Calculated properties

Compound  Space group  Case  Method  Remark  Result
sodium hexafluorotantalate (NaTaF6)  Fm-3m  -  r2SCAN with spin–orbit coupling  -  valence-band spin splitting Δv 0.00 meV; valence-band spin-splitting coefficient α 0.00 eV Å; conduction-band split-off energy 0.49 eV; conduction-band spin splitting 0.00 meV; conduction-band spin-splitting coefficient α 0.00 eV Å
Nb6 Rh1 W1  I4/mmm  neutral Va_Nb defect (8-fold site), 32-site supercell, all Δμ = 0 relative to the elemental phases  DFT-HSE06  doubtful: it includes the strain energy of another functional's geometry  formation energy 3.7 eV
Co1 Ir1 O6 Sr3 (01-12)  R-3c  a half layer of SrCo termination above O, from the bulk band edges  DFT-r2SCAN  -  E_vac − E_VBM 2.7 eV
MnGeS4  C2/m  (100) surface, ending in 2 S over MnGe, from the bulk band edges  r2SCAN+rVV10  -  E_vac − E_VBM 6.4 eV
Mo4 S10 Ta1  Cm  neutral Va_S defect (site 6 of 10), 30-site supercell, all Δμ = 0 relative to the elemental phases  PET-OMat-S (machine-learned potential)  doubtful: it includes the strain energy of another functional's geometry  formation energy 2.9 eV
Y3Ni2IrIn3  P-62m  -  DFT-r2SCAN  -  calculated band gap in the presence of spin-orbit coupling 0.00 eV
Ag2VF6  P42/mnm  -  r2SCAN+U  -  effective hole mass parallel to the ab plane 9.8 m_0; hole effective mass along the c axis 12 m_0
bismuth diselenide (BiSe2)  C2/m  -  DFT-HSE06  -  calculated bandgap in the monolayer limit 1.79 eV
Hg4 S1 Te3  R3m  -  r2SCAN+rVV10  -  R(450 nm) 33 %; R(550 nm) 37 %; R(633 nm) 38 %; R(650 nm) 37 %
Y2AgAu2  P4/mbm  -  DFT-r2SCAN  -  interband imaginary permittivity ε″ at 3 eV 6.9; interband imaginary permittivity ε″ at 5 eV 6.4
Nb3Pt(111) grown on CdF2(111)  -  -  r2SCAN+rVV10  -  shortest interatomic distance across the interface 2.07 angstrom; interface dipole Δ -0.912 eV
Ba5 H2 N4 Pu1  Amm2  -  DFT-r2SCAN  -  saturation magnetization 0.17 T
As1 Hf6 Sb2  -  slab model of the (10-10) surface, ~13 Å thick, indexed on the ordered crystal's axes  DFT-PBEsol  -  density of states N(E) averaged over approximately EF ± 0.2 eV 0.668 states/eV per atom
Au2 K2 P2 Se6  C2/m  -  r2SCAN and r2SCAN+rVV10  -  electronic dielectric constant 6.19; index of refraction 2.49; linear birefringence 0.136; normal-incidence reflectance below the band gap 0.182; high-frequency polarizability α∞ 48.3 Å³ per formula unit; highest polar LO phonon frequency 487 cm⁻¹
Ge2 Ho1 Rh2  I4/mmm  -  DFT-r2SCAN  -  free-carrier plasma energy without interband screening 4.18 eV; minimum unscreened plasma energy over polarizations 3.48 eV; position of the lowest plasmon resonance 15.39 eV; plasmonic figure of merit −ε′/ε″ at 633 nm 0.04; αs (opaque sample) 44 %; visible transmittance T_vis at a film thickness of 10 nm 30 %
Ga2 S1 Te3 Zn1  P1  -  HSE06 with spin–orbit coupling  -  intrinsic electron or hole concentration at 900 K 8.9e+14 cm⁻³
K3 O7 Si2 Sm1  P63/mcm  -  DFT-r2SCAN  -  mean atoms-in-molecules (AIM) charge on K 0.86 e; mean atoms-in-molecules (AIM) charge on Sm 2.26 e; mean atoms-in-molecules (AIM) charge on Si 3.31 e; mean atoms-in-molecules (AIM) charge on O -1.63 e
FeOF  Pmn21  at 600 K  r2SCAN+U  -  frequency at which the normalised accumulated lattice thermal conductivity for 100 nm crystallites reaches 50% 124 cm⁻¹; frequency at which the normalised accumulated lattice thermal conductivity for 100 nm crystallites reaches 90% 378 cm⁻¹
Ba4 Bi4 Cu1 In1  Pna21  -  DFT-r2SCAN  -  net spin moment 0.0 Bohr magnetons per atom
Au3 Bi4 Nd3  I-43d  -  r2SCAN+rVV10 shifted to the HSE06 gap  -  direct-transition absorption coefficient α(589 nm) 69 per μm; theoretical maximum power conversion efficiency of a 0.5 μm thick solar cell from direct absorption 20.5 %
Hg1 Mg4 S5  R3m  for T = 300 K  DFT-r2SCAN  -  median speed of heat-carrying phonons along the highest-κ direction 2.2 km/s; median relaxation time τ of the heat carriers in the direction of maximum thermal conductivity 7.3 ps
CaFe2CmO6  P-1  -  r2SCAN+U  -  ΔE_hull 2 meV atom⁻¹; ρ 7.25 g cm⁻³; total magnetization 0.00 μB per formula unit; heat of formation with spin-orbit effects included -2.466 eV per atom
Er1 I6 K1 Sn1  P312  -  r2SCAN+rVV10  4f levels left out  ΔE_hull 19 meV atom⁻¹; ρ 4.56 g cm⁻³; heat of formation with spin-orbit effects included -1.226 eV per atom
LaPt3  Pm-3m  -  DFT-PBEsol  -  calculated band gap 0.0 eV